DFT results

ScInCu2O4 (P2/m, #10) | DFT-PBEsol | conduction-band effective mass 0.68 m₀